Within HSE06, LaAuGe [P63/mmc] is found to have a theoretical E_gap of 0.0 eV.